{"formula": "triclinic KSn(SO4)F", "sg": "P-1, No. 2", "case": "conduction electrons", "xc": "r2SCAN + spin-orbit coupling", "Seebeck coefficient at 300 K and a carrier concentration of 1e+18 cm⁻³ [μV/K]": -585, "Seebeck coefficient at 300 K and a carrier concentration of 1e+19 cm⁻³ [μV/K]": -389, "Seebeck coefficient at 300 K and a carrier concentration of 1e+20 cm⁻³ [μV/K]": -210, "Seebeck coefficient at 300 K and a carrier concentration of 1e+21 cm⁻³ [μV/K]": -93}
{"formula": "spinel Y2MgTe4", "xc": "HSE06 with spin-orbit coupling", "calculated E_gap [eV]": 1.0}
{"formula": "VCuAl", "case": "(001)-oriented slab, about 8 Å thick, with Au for the outermost Cu", "xc": "OFR2", "work function φ [eV]": 4.8}
{"formula": "orthorhombic Ta5Nb7", "sg": "Cmmm, No. 65", "xc": "DFT (r2SCAN)", "abs. cross section per particle volume (small sphere in water, 400–700 nm) [μm²/μm³]": 15, "abs. cross section per particle volume (small sphere in water, 700–1350 nm) [μm²/μm³]": 4.3}
{"formula": "cubic Ni3In", "sg": "Pm-3m, No. 221", "case": "Pt_Ni center, 1 in 24", "xc": "DFT (PBEsol)", "substitution energy E_sub [eV]": -0.5}
{"formula": "orthorhombic Au2GaBi", "sg": "Pmmn, No. 59", "xc": "DFT (r2SCAN)", "plasma energy ħω_p [eV]": 5.89, "r.m.s. Fermi speed [×10⁵ m/s]": 9.03, "ρ_0 × λ [×10⁻¹⁶ Ω m²]": 13.7, "smallest intraband plasma frequency [eV]": 5.46, "plasma frequency along the direction where it is highest [eV]": 6.39, "ρ × λ (best axis) [×10⁻¹⁶ Ω m²]": 12.0}
{"formula": "cubic ReBe22", "sg": "Fd-3m, No. 227", "xc": "DFT (r2SCAN)", "average atomic basin volume of rhenium from Bader analysis [Å3]": 56.7, "average atomic basin volume of beryllium from Bader analysis [Å3]": 3.6}
{"formula": "NiGeSe", "sg": "P21/c", "xc": "DFT (r2SCAN)", "CIELAB lightness L*": 79, "redness (a*)": 0.00, "colour coordinate b*": -1, "chroma C*": 1}
{"formula": "BaAgI3", "sg": "C2/m", "xc": "r2SCAN+rVV10 shifted to the HSE06 gap", "direct absorption edge (α = 1 μm⁻¹) [eV]": 3.93, "calculated E_onset − E_g [eV]": 0.14, "direct absorption edge (α = 10 μm⁻¹) [eV]": 4.55, "absorption coefficient at 589 nm from direct transitions [per μm]": 0.00, "theoretical maximum power conversion efficiency of a 0.5 μm thick solar cell from direct absorption [%]": 0.1}
{"formula": "monoclinic CoFeF4", "sg": "P21/c, No. 14", "case": "at 300 K", "xc": "r2SCAN+U", "50% thermal conductivity accumulation frequency [cm-1]": 82, "90% thermal conductivity accumulation frequency [cm-1]": 200}
{"formula": "CuIn3P2Te2", "sg": "P-4m2", "case": "C on P's site", "xc": "DD-RSH-CAM", "(-/0) charge transition level above the VBM [eV]": 0.04, "(-/0) charge transition level below the CBM [eV]": 0.93}
{"formula": "monoclinic HfPt2S6", "sg": "C2/m, No. 12", "xc": "vdW-DF-cx", "calculated E_gap [eV]": 0.7}